Calculated properties

La4Pd12Si (No. 229) by r2SCAN -> spectral position of the reflectivity minimum 670 nm, reflectance R(λ_dip) 42 %
Rb2TeO4 (No. 121) by LDA -> ΔHf -1.5 eV per atom
KZn2AlS4 (No. 121) by PET-MAD-S 1.6 (machine-learned potential) -> θD^el 266.6 K
CaGa2Sn (No. 62), Bi incorporated on the Sn sublattice (BiSn), 1 in 8 by HISS (remark: doubtful) -> near-Fermi-level density of states (DOS, window half-width ≈ 0.4 eV) 0.202 states/eV per atom
KNa2AlO3 (No. 62) by r2SCAN + spin-orbit coupling -> valence-band spin splitting Δv 0.00 meV, coefficient α of the SOC-induced valence-band spin splitting 0.00 eV Å, magnitude of the conduction-band spin splitting 0.00 meV, conduction-band spin-splitting coefficient α 0.00 eV Å
Rb2NpO4 (No. 139) by r2SCAN+rVV10 -> shear modulus 26 GPa, elastic modulus (E) 70 GPa
LaAuTeS (No. 166) by HSE06 -> calculated Eg 0.2 eV
TaW2Mo (No. 71) by EAM (force field) -> frequency of the lowest Γ-point optical mode (negative values denote imaginary frequencies) 119.5 1/cm
BiPaO4 (No. 141) by r2SCAN -> Pugh's ductility index (B/G) 3.06, longitudinal sound velocity 5.25 km s⁻¹, transverse sound velocity 2.50 km s⁻¹, average elastic wave velocity vm 2.81 km s⁻¹, Debye temperature 351 K, minimum lattice thermal conductivity 1.0 W/(m K)
SrMg2Rh (11-20) (No. 160), 9.2 Å film by HSE06 -> calculated Eg 0.0 eV
Zn2InBi2 (No. 139) by r2SCAN+rVV10 -> stiffness matrix element C11 52.1 GPa, stiffness matrix element C12 35.4 GPa, stiffness matrix element C13 24.4 GPa, stiffness matrix element C33 59.5 GPa, stiffness matrix element C44 16.1 GPa, stiffness matrix element C66 3.0 GPa
H2CdF4 (C2/m) by r2SCAN+D3(BJ) (remark: doubtful; without LO-TO splitting) -> highest phonon wavenumber at q = 0 (without LO–TO splitting) 1646 1/cm
LuSi (No. 63), on the lattice of HfSi by HSE06 -> frequency of the lowest Γ-point optical mode (negative values denote imaginary frequencies) 136.6 1/cm
W3Al (Pm-3n) by r2SCAN -> main component Vzz of the EFG tensor at W 4.14 ×10²¹ V/m², EFG asymmetry parameter η at the W site 0.00, main component Vzz of the EFG tensor at Al 0.00 ×10²¹ V/m²
Ca2Cu4GaSn3 (No. 115) by r2SCAN -> real part of the relative permittivity at 633 nm -10, dielectric loss factor ε″ at 633 nm wavelength 11
LiTiF5 (No. 15), F monovacancy (VF), site 8f at 0.03 0.26 0.46, in the growth that favours it most by r2SCAN with HSE06 band edges (remark: further charges may be stable; Its formation energy is below zero at every Fermi level, so either the crystal takes up this defect in bulk, or a competing phase that would limit it isn't listed) -> defect formation energy E^f for a mid-gap Fermi level -0.88 eV
bixbyite In2O3 (No. 206), Mg–W defect pair (MgIn–WIn) by HSE06 (remark: shallow levels aren't counted) -> only stable charge state 2 e
BiScS2 (No. 166) by r2SCAN -> unscreened free-electron (Drude) plasma energy 4.42 eV, lowest principal unscreened plasma frequency 0.64 eV, energy of the lowest-lying plasmon 7.32 eV, interband absorption onset energy 1.32 eV, solar absorptance of an opaque sample 54 %, fraction of daylight transmitted by a 10-nm-thick film 40 %
YCoGa5 (No. 123) by r2SCAN -> plasma energy ħω_p 4.8 eV, rms Fermi velocity 0.75 ×10⁶ m/s, density of states at the Fermi level for both spins 0.26 per eV per atom, electron-phonon coupling strength 0.29, λtr 0.29, λtr-weighted median phonon energy 16 meV
P4/nmm SnO(001) on top of P63mc ZnO(11-20) by r2SCAN+rVV10 with HSE06 band edges -> valence band offset of SnO with respect to ZnO 1.67 eV, conduction band offset of SnO with respect to ZnO -0.61 eV
HfGeTe4 (No. 36), p-type carriers by HSE06 + spin-orbit coupling -> maximum power factor per unit relaxation time (PF/τ) for Seebeck magnitudes ≥ 100 μV/K at 300 K 2.3 ×10¹⁰ W/(m K² s), maximum power factor per unit relaxation time (PF/τ) for Seebeck magnitudes ≥ 100 μV/K at 600 K 9.0 ×10¹⁰ W/(m K² s)
Ba(BrO3)2·H2O (No. 15) by r2SCAN -> specific heat cv at 298 K 0.516 J/g·K
V3PdSb3 (No. 143) by r2SCAN+rVV10 -> maximum local magnetic moment 2.18 Bohr magnetons, saturation magnetisation μ_0M_s 0.00 T, modulus of the electron spin polarization P(EF) 0.00 %
C13H8BrClFNO (No. 2) by r2SCAN+rVV10 -> hole effective mass mh* at 13° to the [1−11] axis 2.7 mₑ, [1−1−1] hole mass 11 mₑ, hole effective mass mh* at 21° to the [11−1] axis 21 mₑ
Mg2NiGa8 (No. 123) by r2SCAN -> mean atomic volume 17 Å^3/atom
amorphous Si79Al21 oxide by r2SCAN+rVV10 (remark: a learned potential made the glass) -> electronic dielectric constant 2.21, εs 4.27
P4/mmm FeNi(101) on top of P21/c As2Se3(010) by r2SCAN+rVV10 -> shortest distance across the interface 2.30 Å, interface dipole -0.08 eV
Pb3Fe2F12 (No. 2) by r2SCAN+U -> mean atomic volume 14 Å^3/atom
AlB2-type YB2 by AM05 -> near-Fermi-level density of states (DOS, window half-width ≈ 0.4 eV) 0.353 states/eV per atom
PdPtAgAl (No. 99) by r2SCAN -> unscreened plasma frequency 7.04 eV, rms electron group velocity at EF 10.7 ×10⁵ m/s, ρ·λ 11.3 ×10⁻¹⁶ Ω m², minimum plasma frequency 6.63 eV, maximum plasma energy ħω_p 7.79 eV, resistivity–mean free path product along the best axis 9.29 ×10⁻¹⁶ Ω m²
ReSi on Si(001) by r2SCAN with HSE06 band edges (remark: this method failed its lab check) -> Schottky barrier height for electrons 0.66 eV, Schottky barrier height for holes 0.46 eV
C7H7BrO (No. 4) by r2SCAN+rVV10 -> shear modulus 5.6 GPa, elastic modulus (E) 14.6 GPa, Poisson coefficient 0.31, density ρ 1.85 g/cc, K 12.6 GPa, elastic anisotropy (universal index) 2.1